First-principles data

Sr15BeO32 (Cm) by r2SCAN0 -> magnetic moment per formula unit 0.00 μB
Mn2PtCu (I-4m2) by r2SCAN -> magnetic moment 0.01 μB/formula unit